Calculated properties

Q: What does r2SCAN+rVV10 give for tetragonal AgTlAt2 [I4/mcm, No. 140]?
A: The electrons per atom (filled shells, At 6p) is 5.3 and the band centre from the valence band top (filled shells, At 6p) is -1.85 eV.